Computed values

Within PET-OMAD-S (machine-learned potential), Al2S3 (aluminum sulfide) in R-3c, #167 is found to have a cell volume V (hexagonal axes) of 512.6 Å³ and a number of atoms in the cell of 30.